Crystal & Space group & Theory & Unit cell volume [Å³] & Number of atoms in the cell & Volume per atom [Å³] \\
\hline
Ca3 N1 Na1 & P6₃/mmc, no. 194 & r2SCAN+rVV10 & 297.7 & 10 & 29.77 \\